crystal  space group  system  functional  result
TiAl  Cmme, orthorhombic  -  LAK  DOS within ~0.2 eV of EF 0.904 states/eV per atom; average vF 2.635 10⁵ m/s
InNbTi2  P4/mmm, tetragonal  -  r²SCAN  ρλ product along the least favorable axis 19.5 ×10⁻¹⁶ Ω m²
Rb4ZnCdGeSn  Cm  Cm order with 67% unlike pairs  r²SCAN  E − E(Cm order, 100% unlike pairs) 1.684 meV atom⁻¹
SrZr0.125Sn0.875O3  Pnma  random alloy  r²SCAN  enthalpy of formation -2.62 eV atom⁻¹